crystal, symmetry, case, theory, result
Ag3LaGa2O6, No. 12, +1% uniaxial strain along [100], PBEsol, calculated minimum direct band gap 1.037 eV
MgMn2F6, R-3, -, r2SCAN+U, shear modulus G 14.2 GPa; modulus of elasticity 33.9 GPa; Poisson ratio (ν) 0.20; crystallographic density D_x 3.05 g cm⁻³; inverse volume compressibility 18.6 GPa; elastic anisotropy (universal index) 3.2
MnRh2Pt, No. 119, -, r2SCAN, Mn-projected spin moment magnitude from a calculation with spin-orbit coupling 3.88 μB
RbCsI2O6, Pm, -, DD-RSH-CAM, calculated band gap 5.1 eV
beta-vanadium pentoxide, No. 11, +3% uniaxial strain along [010], rev-vdW-DF2, reciprocal of the direction-averaged inverse hole effective mass 2.435 mₑ; strain-induced change in total energy 6.974 meV per atom; uniaxial stress (tension positive) 6.596 GPa
C6H7N5O4S, P-1, -, r2SCAN+rVV10, energy above hull (E_hull) 238 meV per atom; cohesive energy 4.73 eV/atom; crystallographic density D_x 1.81 g cm⁻³
Ti5Nb2, No. 15, -, MACE-MPA-0 (machine-learned potential), enthalpy of formation 0.1 eV/atom
RbHgAuS2, No. 13, -, HSE06, calculated band gap 2.4 eV